Simulation summary

[DFT-r2SCAN] SrAg2VS4 in I222: ΔE_hull = 50 meV/atom, atomisation energy per atom = 4.02 eV atom⁻¹, total density of states (TDOS) at E_F = 0.31 per eV per atom, bare linear specific-heat coefficient γ_b = 5.92 mJ/(mol K²), D_calc = 4.52 g cm⁻³